Calculated properties

At the r²SCAN+rVV10 with independent particles and HSE06's gap level, O4SnW (P2_1/c) shows an IPA optical dielectric constant of 4.80, a reciprocal dispersive power of 14.5, a polarization-dependent absorption edge shift of 0.55 eV and an absorption coefficient at 589 nm of 0.00 per μm.

According to r²SCAN+rVV10 with independent particles and HSE06's gap, ordered GeI0.5Cl1.5 (Cm) has an IPA optical dielectric constant of 4.61, a polarization-dependent absorption edge shift of 1.48 eV and a theoretical maximum solar cell efficiency for a film 500 nm thick of 28.6 %.

According to r²SCAN with independent particles and HSE06's gap, AlInS4Si (Fdd2) has an IPA optical dielectric constant of 5.27, a reciprocal dispersive power of 14.1, a polarization-dependent absorption edge shift of 0.55 eV, a theoretical maximum solar cell efficiency for a film 500 nm thick of 2.4 % and an absorption coefficient at 589 nm of 0.00 per μm.

According to r²SCAN with independent particles and HSE06's gap, O5STi (Pnma) has an IPA optical dielectric constant of 3.43, a reciprocal dispersive power of 17.2, a polarization-dependent absorption edge shift of 0.43 eV and an absorption coefficient at 589 nm of 0.00 per μm.